MnIr2Ga4 (R-3m, #166) by MACE-MPA-0 (machine-learned potential) → B0 143 GPa
AgIn2AsTe2 (I-4m2, #119) by r2SCAN+rVV10 → B0 49 GPa
Re3P4 (C2/m) by r²SCAN → B0 194 GPa
Sc2NiPdGa4 (Amm2, #38) by r²SCAN → B0 118 GPa